Calculated properties

When the yttrium platinum silicide YPt2Si (Pnma) is calculated with the learned potential PET-MAD (at r²SCAN's structures), the MLIP formation energy is -1.256 eV per atom, the energy above the convex hull of other compositions from a machine-learning potential is -42 meV per atom and the MLIP pressure at the DFT cell is 0.0 GPa.